DFT results

Formula; Space group; Case; Method; Remark; Result
iron arsenide (Fe3As2); P-6m2, No. 187; -; r2SCAN+rVV10; -; net magnetic moment μ 1.5 Bohr magnetons per atom
SnP4O12; Pbcn; -; HSE06; -; "calculated Eg^dir 5.69 eV; calculated band gap in the presence of spin-orbit coupling 5.69 eV; calculated smallest same-k valence-to-conduction gap with SOC 5.69 eV"
rock-salt HfC; Fm-3m; C 1s core level, reference: graphite, in space group 194; r2SCAN; -; "binding energy with respect to EF 281.39 eV; core-level binding energy shift -3.01 eV; initial-state core-level shift -1.79 eV; final-state contribution to the core-level shift -1.22 eV"
quartz (SiO2); P3_221, No. 154; complex formed by As replacing Si and the O self-interstitial; HSE06; "the host may rearrange around As_Si–O_i(-3); As_Si–O_i(-3) may not be converged"; total magnetisation (charge state -3) 0 μB
HoSbTe3; R3m; -; r2SCAN+D4; -; exfoliation energy 19.6 meV/Å²
Ba3Ge4Si2; P31m; -; r2SCAN; -; formation energy -0.5 eV atom⁻¹
GaNb4C2As; P-6m2, No. 187; -; r2SCAN; -; "elastic stiffness C11 326 GPa; elastic stiffness C12 97.3 GPa; elastic stiffness C13 157 GPa; elastic stiffness C33 296 GPa; elastic stiffness C44 158 GPa"
YCo3Si2; Imma; -; r2SCAN; -; "elastic stiffness C44 134 GPa; elastic stiffness C55 115 GPa; elastic stiffness C66 115 GPa"
V7Ru6B8; P6/m; -; r2SCAN; -; "unscreened Drude plasma energy 2.38 eV; minimum principal-axis bare plasma energy ħω_p,min 1.57 eV; solar-weighted absorptance of an optically thick sample 39 %; luminous transmittance of a 10 nm thick film 13 %; width of the photon-energy range with hyperbolic dispersion 0.00 eV; mean ε2 over 800–2500 nm (interband only, no Drude term) 49"
orthorhombic SnMgN2; -; -; r2SCAN; -; "average static dielectric constant 9.5; average polar optical phonon (POP) energy 83 meV; ⟨ħω_ph⟩ 49 meV"
ordered ScSe0.75S0.25; Cmmm, No. 65; -; r2SCAN; -; "L* 75; color coordinate a* -3; yellowness (b*) 54; colour coordinate C* (CIELAB) 54"
intermetallic TaNb2; I4/mmm, No. 139; -; r2SCAN; -; "width of the photon-energy range with hyperbolic dispersion 0.00 eV; mean ε2 over 800–2500 nm (interband only, no Drude term) 12"
bismuth indium telluride (BiIn2Te3); Immm, No. 71; -; Meep, on r2SCAN+rVV10; -; "wire-grid polarizer extinction ratio at 193 nm 14.9 dB; transmittance of the wire-grid polariser at a wavelength of 193 nm 25 %"
Fe2P-type Mn2P; P-62m, No. 189; -; r2SCAN; -; "ε″ (interband, 3 eV) 13; ε″ (interband, 5 eV) 8.3"
intermetallic Ni3CdZn2Al12; I4_1/amd, No. 141; -; r2SCAN; -; net magnetic moment μ 0.0 Bohr magnetons per atom
BaSiTeO6; P-31c; at 300 K; r2SCAN; -; "phonon thermal conductivity along the a axis 10 W/(m K); b-axis lattice thermal conductivity 10 W/(m K); lattice part of the thermal conductivity along c 4.9 W/(m K)"
LuFe4Si2; Pnnm; -; r2SCAN; -; formation energy -0.4 eV atom⁻¹
Pb2(CN2)Br2; C2/m; -; r2SCAN+rVV10; -; energy separation ΔE to the next valence band 0.66 eV
tungsten silicide (W2Si); I4/mcm, No. 140; -; r2SCAN; -; "real part of the dielectric constant at a wavelength of 633 nm 4.8; imaginary relative permittivity (2nk) at 633 nm 21"
bismuth indium sulfide (BiIn3S6); P2_1/m, No. 11; -; r2SCAN+rVV10; -; "vib. free energy (50 K) 32 meV per atom; vib. free energy (100 K) 28 meV per atom; vib. free energy (200 K) 7 meV per atom; vib. free energy (298 K) -24 meV per atom; vib. free energy (600 K) -161 meV per atom; vib. free energy (1000 K) -402 meV per atom"
intermetallic Cu8ZnAl4; Pmm2, No. 25; -; r2SCAN; -; "width of the photon-energy range with hyperbolic dispersion 0.00 eV; mean ε2 over 800–2500 nm (interband only, no Drude term) 46"
hcp Ag; P63/mmc; +2.25% shear strain between [11-20] and [0001]; TPSS; -; "density of states within about 0.2 eV of the Fermi energy 0.281 states/eV per atom; mean Fermi velocity ⟨vF⟩ 13.44 10⁵ m/s"
CuAu-ordered In0.5Al0.5As; P-4m2, No. 115; at 2 GPa; GLLB-SC; -; hole eff. mass (directional harmonic avg.) 0.188 m₀
intermetallic SrAgBi; P6_3/mmc, No. 194; conduction-band electrons; r2SCAN with spin–orbit coupling; The undoped crystal's own electrons and holes change the coefficient by 10 μV/K or more up to 10²⁰ per cm³ at 300 K, up to 10²⁰ at 600 K and up to 10²⁰ at 900 K, and the second set's often at heavier doping and lower temperature too. Those values hang on the overlap, and on giving electrons and holes the same relaxation time. r2SCAN can close a real gap; "max. power factor/τ (T = 300 K) 17 ×10¹⁰ W/(m K² s); max. power factor/τ (T = 600 K) 45 ×10¹⁰ W/(m K² s); max. power factor/τ (T = 900 K) 72 ×10¹⁰ W/(m K² s)"
intermetallic SrAg2Sn2; P4/nmm, No. 129; -; r2SCAN; -; "ε″ (interband, 0.5 eV) 53; ε″ (interband, 0.75 eV) 33; ε″ (interband, 1 eV) 32; ε″ (interband, 1.25 eV) 18; ε″ (interband, 1.5 eV) 10; ε″ (interband, 2 eV) 6.3"
cobalt platinum chromium oxide (CoPtCrO6); C2/c, No. 15; -; r2SCAN+U; -; "average Bader volume of Co 8.1 Å³; average Bader volume of Pt 11.6 Å³; average Bader volume of Cr 6.7 Å³; average Bader volume of O 10.8 Å³"
titanium sulfide (Ti9S2); I4_1/amd, No. 141; -; r2SCAN; -; DOS at EF 0.78 per eV per atom
barium zirconium nitride (Ba4ZrN4); P-1, No. 2; -; HSE06; -; calculated Eg^dir 1.85 eV
sodium indium antimonide (Na3InSb2); P2_1/c, No. 14; Sn replacing Sb (site 3 of 4), 1 in 16; HSE06; -; "calculated widest band gap in the vicinity of the Fermi level 0.283 eV; calculated E_LUMO − E_HOMO 0.161 eV; total spin magnetic moment of the cell 1 μB; largest on-site spin moment 0.272 μB"
hafnium niobium arsenide (HfNb2As); Cmcm, No. 63; -; r2SCAN; -; "ħω_p 3.70 eV; vF,rms 4.78 ×10⁵ m/s; product of resistivity and mean free path 18.0 ×10⁻¹⁶ Ω m²; lowest Drude plasma frequency 3.61 eV; highest plasma frequency ωp in any direction 3.84 eV; resistivity × MFP along the best axis 17.7 ×10⁻¹⁶ Ω m²"
MgMn2O4; Cm; (11-1) surface, ending in half a plane of Mg over 2 O, from the bulk band edges; HSE06; -; valence band maximum below the vacuum level 5.3 eV
Cs2V3MoF12; R-3m; -; r2SCAN+U; -; "average Bader volume of Cs 39.5 Å³; average Bader volume of V 9.2 Å³; average Bader volume of Mo 12.8 Å³; average Bader volume of F 15.1 Å³"